Simulation summary

Task: estimate the GW (G0W0@LDA) result for β-lithium antimonide.
Answer: computed energy band gap 1.32 eV
In experiments on it, the band gap is 1.25 eV (β).

Q: What does r²SCAN give for TiMoC2 in P6_3/mmc?
A: The crystallographic density D_x is 6.91 g/cc, the cohesion energy is 7.01 eV per atom and the D(E_F) is 0.08 per eV per atom.

Q: What does LDA give for B2 MgAg in Pm-3m?
A: The density of states within about 0.2 eV of the Fermi energy is 0.274 states/eV per atom, the average Fermi velocity is 13.17 10⁵ m/s, the G_VRH is 38.92 GPa, the Hill-averaged Young's modulus is 101.7 GPa, the elastic stiffness c11 is 109.1 GPa and the elastic stiffness c12 is 76.75 GPa.
In the lab, MgAg (Pm-3m) shows a C11 of 84 GPa (B2, single crystal, 298 K) and a C12 of 59.3 GPa (beta', single crystal, 77 K).

Task: estimate the r²SCAN result for scandium tantalate in P2_12_12.
Answer: crystallographic density D_x 6.87 g/cc and cohesion energy 7.30 eV per atom

Task: estimate the HSE06 result for layered LiCoO2 in R-3m.
Answer: computed lowest direct bandgap 4.335 eV

Q: What does r²SCAN give for TiNbSbO6 in Cc?
A: The magnetization M is 0.00 μ_B/atom.

Task: estimate the PBE result for AgRh3 in Pm-3m (remark: doubtful: it includes the strain energy of another functional's geometry).
Answer: enthalpy of mixing ΔH_mix with respect to pure Fm-3m rhodium and Fm-3m silver 287.7 meV per atom

Q: What does r²SCAN give for Mg2HfO4 in Imma?
A: The magnetization M is 0.00 μ_B/atom.